| Compound | Space group | System | Method | Remark | Result |
|---|---|---|---|---|---|
| Hf2PtGa2 | P4/mbm | - | r2SCAN | - | average net Bader charge per Hf atom 1.50 e; average net Bader charge per Pt atom -1.72 e; average net Bader charge per Ga atom -0.63 e |
| Cu2GaAlS4 | I-42m | - | r2SCAN | - | rms displacement of S along c at 298 K 0.085 angstrom; rms thermal displacement of S atoms normal to the c axis at 298 K 0.088 angstrom |
| zinc tin arsenide | P-4m2 | - | r2SCAN with spin–orbit coupling | The undoped crystal's own electrons and holes change the coefficient by 10 μV/K or more up to 10¹⁸ per cm³ at 300 K, up to 10¹⁹ at 600 K and up to 10²⁰ at 900 K, and the second set's often at heavier doping and lower temperature too. Those values, of which some even have their sign reversed, hang on the gap, and on giving electrons and holes the same relaxation time. r2SCAN usually makes a gap too narrow. HSE06 gives these bands a gap of 0.42 eV | relaxation-time-normalized electrical conductivity of the undoped crystal at room temperature 0.091 ×10¹⁸ per Ω m s; relaxation-time-normalized electrical conductivity of the undoped crystal at 600 K 0.65 ×10¹⁸ per Ω m s; relaxation-time-normalized electrical conductivity of the undoped crystal at 900 K 2.0 ×10¹⁸ per Ω m s |
| Sr4Bi6O19 | I23 | - | HSE06 | - | theoretical minimum direct band gap 1.53 eV; theoretical band gap including spin-orbit coupling 1.57 eV; theoretical direct band gap with SOC 1.57 eV |
| calcium cyanamide | R-3m | sodium dopant on a calcium site | r2SCAN with HSE06 band edges | further charges may be stable | (-/0) thermodynamic transition level above the valence band edge 0.85 eV; (-/0) thermodynamic transition level below the conduction band edge 3.96 eV |
| MnNi5As | P4/mmm | - | r2SCAN | - | Mn 3d partial density of states at the Fermi level per eV per Mn atom 0.26; Ni 3d partial density of states at the Fermi level per eV per Ni atom 0.75; As 4s partial density of states at the Fermi level per eV per As atom 0.035; As 4p partial density of states at the Fermi level per eV per As atom 0.24 |
| AcMg | Pm-3m | - | Eliashberg theory (on r2SCAN's linear response, with PBEsol's spin-orbit correction) | - | electronic heat capacity coefficient calculated with r2SCAN, after any correction for spin-orbit interaction 9.56 mJ/(mol K²); anisotropic Eliashberg Tc with the r2SCAN functional (incl. SOC correction, if any) 2.1 K; λep (r2SCAN, with any SOC correction) 0.66; r2SCAN superconducting transition temperature from isotropic Eliashberg theory including any spin-orbit correction 1.9 K; London magnetic penetration depth of the defect-free crystal (r2SCAN plus any SOC correction) 75 nm; coherence length ξ of the defect-free superconductor from r2SCAN, with any correction for spin-orbit interaction 150 nm |
| orthorhombic CoB(001)/orthorhombic RuAs2(010) | - | - | r2SCAN+rVV10 | this method failed a lab check: work of separation | work of separation 2.75 J m⁻² |
| In_Si substitutional defect at the interface between Al(001) and Si(001) | - | incorporated dose: 0.42x10^14 at/cm2 | r2SCAN | another sort of site lies lower; the contact is strongly strained; an idealized interface; this method failed its lab check | E_seg (from bulk Si) -1.23 eV |
| Li4SiGeS6 | Cm | +1.5% biaxial strain in the (001) plane | HSE06 | - | theoretical minimum direct energy gap 2.433 eV; E_strain 1.936 meV atom⁻¹; average in-plane stress (tensile positive) 1.110 GPa |
| Li2EuSiS4 | I-42m | - | r2SCAN shifted to the HSE06 gap | - | refractive index n (λ → ∞) 2.10; electronic part of the relative permittivity (εel) 4.39; index of refraction at 589 nm 2.17; long-wavelength birefringence 0.007; birefringence at a wavelength of 589 nm 0.009; direct-transition absorption onset at α = 1 × 10⁴ cm⁻¹ 2.87 eV |
| magnesium peroxide | Pa-3 | fluorine dopant on an oxygen site | r2SCAN with HSE06 band edges | further charges may be stable | zero-phonon line for electron capture in charge state 0 3.70 eV; relaxation energy for electron capture in charge state 0 1.49 eV; mean phonon energy Eph for capture of an electron by the 0 charge state 57 meV; Huang–Rhys factor S (lower bound, electron capture, q = 0) 26.4; free-to-bound emission peak (radiative electron capture, initial q = 0) 2.21 eV |
| Li4Sc3GaS8 | R-3m | - | r2SCAN | - | V/N 18 Å3/atom |
| Co4Rh5Zn | P4/mmm | uniaxial strain ∥ [100]: -1% | PET-OMat-S (machine-learned potential) | - | E_strain 0.860 meV atom⁻¹; uniaxial stress σ (positive in tension) -2.124 GPa |
| MgCd2HgS4 | I-42m | -0.5% biaxial strain in the (001) plane | PBEsol | - | lowest optical phonon frequency at Γ (imaginary shown as negative) 41.59 cm^-1 |
| CaB4O7 | Pmn21 | - | r2SCAN | without LO-TO splitting | highest Γ-point phonon frequency 1344 cm^-1 |
| La2O2(O2) | Immm | - | r2SCAN | - | electric field gradient Vzz at La 8.27 ×10²¹ V/m²; lanthanum electric field gradient (EFG) asymmetry parameter 0.15; size of the La NMR quadrupolar coupling CQ 41.2 MHz; max. NQR freq. (La) 8.81 MHz |
| cinnabar (mercuric sulfide) | P3221 | sulfur on the mercury site | HSE06 | further charges may be stable | (0/2+) thermodynamic transition level above the valence band edge 0.53 eV; (0/2+) thermodynamic transition level below the conduction band edge 1.77 eV |
| bixbyite indium sesquioxide | - | arsenic interstitial defect, in the growth environment that most promotes this defect | r2SCAN with HSE06 band edges | - | formation energy at the VBM for charge state +5 -4.12 eV; formation energy at the VBM for charge state +4 -3.37 eV; formation energy at the VBM for charge state +3 -3.01 eV; formation energy at the VBM for charge state 0 4.42 eV |
| BaAg2TiS4 | I222 | valence-band holes | r2SCAN with spin–orbit coupling | The undoped crystal's own electrons and holes change the coefficient by 10 μV/K or more up to 10¹⁸ per cm³ at 600 K and up to 10¹⁹ at 900 K, and the second set's often at heavier doping and lower temperature too. Those values hang on the gap, and on giving electrons and holes the same relaxation time. r2SCAN usually makes a gap too narrow. HSE06 gives these bands a gap of 1.25 eV | thermopower S with 1e+18 carriers/cm³ at room temperature 373 μV/K; thermopower S with 1e+19 carriers/cm³ at room temperature 186 μV/K; thermopower S with 1e+20 carriers/cm³ at room temperature 57 μV/K |
| SrAg6Al6 | Immm | - | r2SCAN | - | electric field gradient Vzz at Sr 0.90 ×10²¹ V/m²; strontium electric field gradient (EFG) asymmetry parameter 0.05; size of the Sr NMR quadrupolar coupling CQ 6.63 MHz; max. NQR freq. (Sr) 1.10 MHz |
| TlPbI2Cl | Cmcm | - | r2SCAN+rVV10 | - | ΔE_hull 16 meV atom⁻¹; cohesive energy per atom 2.87 eV per atom; mass per unit volume 6.29 g/cm3; formation energy E_f calculated with spin–orbit coupling (SOC) -0.848 eV per atom |
| TiMnSb | Pnma | - | r2SCAN | - | n(Ti 3d) per atom summed over filled states 3.0; occupied Ti 3d band centre relative to EF -1.93 eV; n(Mn 3d) per atom summed over filled states 5.8; occupied Mn 3d band centre relative to EF -2.91 eV; n(Sb 5s) per atom summed over filled states 1.6; occupied Sb 5s band centre relative to EF -10.82 eV |
| ReMoB2 | Amm2 | - | HSEsol | without LO-TO splitting | highest Γ-point phonon frequency 731 cm^-1 |
| PtRh4Au4 | I4/mmm | - | PBEsol | - | total magnetic moment per atom 0.3 μ_B/atom |
| Sr8AsP5 | I-4 | - | r2SCAN+rVV10 | - | Sr 4d partial density of states at the Fermi level per eV per Sr atom 0.31; As 4s partial density of states at the Fermi level per eV per As atom 0.007; As 4p partial density of states at the Fermi level per eV per As atom 2.00; P 3p partial density of states at the Fermi level per eV per P atom 1.58 |
| Mn2Ni9Bi | P4/mmm | - | r2SCAN | - | electric field gradient Vzz at Mn 0.04 ×10²¹ V/m²; electric field gradient Vzz at Bi 15.2 ×10²¹ V/m²; bismuth electric field gradient (EFG) asymmetry parameter 0.00; size of the Bi NMR quadrupolar coupling CQ 155 MHz; max. NQR freq. (Bi) 25.8 MHz |
| Cd3SSe2 | P3m1 | +3.6% uniaxial strain along [0001] | PBEsol | - | E_strain 6.677 meV atom⁻¹; uniaxial stress σ (positive in tension) 2.371 GPa |
| TlNdS2 | R-3m | cobalt dopant on a neodymium site | r2SCAN+rVV10 with HSE06 band edges | further charges may be stable | number of unpaired electrons outside 4f shells in charge state -1 3; number of unpaired electrons outside 4f shells in charge state -2 2 |
| AuZn | P213 | - | r2SCAN | - | mass per unit volume 13.72 g/cm3; energy above the convex hull of competing phases -29 meV atom⁻¹; cohesive energy per atom 2.68 eV per atom; density of states at the Fermi energy 0.27 per eV per atom |
| CaAg2WS4 | P-1 | - | r2SCAN | - | E_form -0.9 eV per atom |
| CoFe | R-3m | - | PBEsol+DMFT | - | largest lasting magnetic moment of any d shell in the paramagnetic regime 2.318 μB; maximum equal-time d-shell moment 2.620 μB |